Calculated properties

compound & symmetry & case & method & remark & result \\
\hline
Y$_{4}$Se$_{3}$ & R-3m, #166 & - & r2SCAN+rVV10 & - & plasma frequency 2.34 eV; rms Fermi velocity 3.61 ×10⁵ m/s; resistivity times mean free path 34.9 ×10⁻¹⁶ Ω m²; lowest plasma frequency 1.82 eV; highest plasma frequency 2.56 eV; resistivity times mean free path along best axis 29.7 ×10⁻¹⁶ Ω m² \\
Cr$_{4}$LaN$_{4}$ & I4/m, #87 & - & r2SCAN meta-GGA & - & bulk modulus 183 GPa \\
Ni$_{4}$Sr$_{3}$BaSi$_{4}$ & I4mm, #107 & +2.25% (100) biaxial strain & r2SCAN meta-GGA & - & volume 25.3 Å³/atom \\
Sc3GaO6 & R-3 & Ga vacancy, site 3b at 0 0 0.5, in the growth that favours it most & r2SCAN with HSE06 band edges & - & formation energy with Fermi level in mid gap 1.89 eV \\
PuCoSrO$_{5}$ & C2/c, #15 & - & r2SCAN+U & - & magnetic moment 0.62 μB/atom \\
CsAgNpS3 & Cmcm & at 300 K & r2SCAN+rVV10 & - & lattice thermal conductivity (a) 3.9 W/(m K); lattice thermal conductivity (b) 1.0 W/(m K); lattice thermal conductivity (c) 2.8 W/(m K) \\
trirutile-type magnesium bismuthate & - & - & r2SCAN meta-GGA & - & mean linear thermal expansion (100 K) 1.3 ppm/K; mean linear thermal expansion (200 K) 4.0 ppm/K; mean linear thermal expansion (300 K) 5.8 ppm/K; mean linear thermal expansion (400 K) 6.7 ppm/K; mean linear thermal expansion (500 K) 7.2 ppm/K; mean linear thermal expansion (700 K) 7.8 ppm/K \\
(100)-oriented Bi$_{2}$O$_{2}$ICl$_{2}$ surface & P-1, #2 & - & r2SCAN+rVV10 & - & surface energy 0.50 J/m2 \\
Pt2PdF9 & P321 & neutral Pt interstitial, 36-atom cell, from the pure elements & GGA-PBEsol & doubtful: a missing or small moment may come from starting with too little spin, or none & formation energy 1.96 eV \\
Mg$_{5}$Bi$_{4}$Y$_{15}$AsSe$_{15}$ & P4/mmm, #123 & - & r2SCAN+rVV10 & - & width of the hyperbolic range of photon energy 0.00 eV; chroma C* 21; lightness L* 41; redness a* 9; yellowness b* -18; least plasma energy over polarisations 2.66 eV \\
ZnSi$_{2}$O$_{5}$ & P2$_{1}$, #4 & - & r2SCAN+rVV10 & - & magnetic moment 0.00 μB/atom \\
Sr$_{2}$BaF$_{6}$ & I4/mmm, #139 & - & r2SCAN meta-GGA & - & hole mass (in the ab plane) 4.3 m_e; hole mass (along c) 12 m_e \\